hybrid DFT (HSE06) run on alpha-Si3N4 [P31c], Ta_{i} center finished: zero phonon line (electron capture at charge +2) = 3.43 eV, relaxation energy (electron capture at charge +2) = 0.57 eV, mean phonon energy (electron capture at charge +2) = 84 meV, lower bound on the Huang Rhys factor (electron capture at charge +2) = 6.7, classical barrier to nonradiative capture (electron capture at charge +2) = 3.62 eV, emission peak if radiative (electron capture at charge +2) = 2.86 eV
DFT (r2SCAN) run on Ga2ZnS4 [P-42m] finished: refractive indices for light polarised (across c) = 2.364, refractive indices for light polarised (along c) = 2.340
r2SCAN+U and HSE06 run on Ni2PdO4 [Cmmm] finished: static dielectric constant = 10.0
DFT (r2SCAN) run on Ir2Ti4N3 [P-3m1], (0001) slab, slab: large finished: adsorption energy of F by r2SCAN = 0.20 eV